DFT results

At the PBEsol level, Hg6Se4TeS [C222] shows a unit-cell volume (Z = 2) of 702.2 Å³ and a volume per atom of 29.26 Å³.
At the PBEsol level, V14OsSb [Pm-3m] shows a unit-cell volume (Z = 1) of 214.9 Å³ and a volume per atom of 13.43 Å³.
According to PBE, ZrAl5C6 [C2/m] has a unit-cell volume of 250.6 Å³, a number of formula units Z of 2 and a volume per atom of 10.44 Å³.
At the PET-MAD-S 1.6 (machine-learned potential) level, In4AlGaAs3Sb3 [Cm] shows a unit-cell volume (Z = 2) of 711.3 Å³.
According to GFN1-xTB (tight binding), RuCoNi2Si8 [R-3m] has a unit-cell volume (hexagonal axes) of 537.0 Å³ and a number of formula units Z of 3.
According to PBEsol, Cu2FeAlO4 [P-3m1] (remark: doubtful) has a unit-cell volume (8 atoms) of 78.12 Å³.
At the r2SCAN level, lanthanum copper oxytelluride (LaCuOTe) [P4/nmm] shows a unit-cell volume of 163.4 Å³, a number of atoms in the cell of 8 and a volume per atom of 20.43 Å³.
According to PBE, TaSbSe5 [I4mm] has a unit-cell volume (14 atoms) of 657.5 Å³.